First-principles data

Compound, Space group, Functional, Result
BaAuZn₃, I4mm, r2SCAN meta-GGA, mean Bader charge on barium atoms 1.28 e; mean Bader charge on gold atoms -1.05 e; mean Bader charge on zinc atoms -0.08 e
YCmS3, Cmcm, r2SCAN meta-GGA, mean Bader charge on yttrium atoms 2.03 e; mean net atomic charge of curium from Bader analysis 1.89 e; mean Bader charge on sulfur atoms -1.31 e
LaPdCuAl2, P4/nmm, r2SCAN meta-GGA, mean Bader charge on lanthanum atoms 1.50 e; mean Bader charge on palladium atoms -1.67 e; mean Bader charge on copper atoms -1.97 e; mean Bader charge on aluminum atoms 1.07 e
Ba₂AgZn₃Al₄, P4̄m2, r2SCAN meta-GGA, mean Bader charge on barium atoms 1.19 e; mean Bader charge on silver atoms -1.22 e; mean Bader charge on zinc atoms -0.94 e; mean Bader charge on aluminum atoms 0.41 e
Sr₂CuAu₄Al₃, P4̄m2, r2SCAN meta-GGA, mean Bader charge on strontium atoms 1.43 e; mean Bader charge on copper atoms 0.03 e; mean Bader charge on gold atoms -1.90 e; mean Bader charge on aluminum atoms 1.57 e
Sc₃RhPt₃, R3̄, r2SCAN meta-GGA, mean Bader charge on scandium atoms 1.67 e; mean Bader charge on rhodium atoms -0.91 e; mean Bader charge on platinum atoms -1.36 e
Y₂ZrCu, P4/mmm, r2SCAN meta-GGA, mean Bader charge on yttrium atoms 1.21 e; mean Bader charge on zirconium atoms -0.93 e; mean Bader charge on copper atoms -1.50 e
C₁₂H₈MnN₄S₂, C2/c, r2SCAN+rVV10, mean Bader charge on manganese atoms 1.49 e; mean Bader charge on carbon atoms 0.26 e; mean Bader charge on nitrogen atoms -1.42 e; mean Bader charge on hydrogen atoms 0.09 e; mean Bader charge on sulfur atoms 0.16 e
Ra3Fe2O6, I4/mmm, r2SCAN+U, mean Bader charge on radium atoms 1.58 e; mean Bader charge on iron atoms 1.74 e; mean Bader charge on oxygen atoms -1.37 e
Cs₂KAuF₆, Fm3̄m, r2SCAN meta-GGA, mean Bader charge on cesium atoms 0.93 e; mean Bader charge on potassium atoms 0.89 e; mean Bader charge on gold atoms 1.56 e; mean Bader charge on fluorine atoms -0.72 e
SrPdSn₂, R3̄m, r2SCAN meta-GGA, mean Bader charge on strontium atoms 1.38 e; mean Bader charge on palladium atoms -0.85 e; mean Bader charge on tin atoms -0.26 e
Sc₃PdGa₂AlGe₂, Amm2, r2SCAN meta-GGA, mean Bader charge on scandium atoms 1.51 e; mean Bader charge on palladium atoms -1.95 e; mean Bader charge on gallium atoms -0.21 e; mean Bader charge on aluminum atoms 1.48 e; mean Bader charge on germanium atoms -1.81 e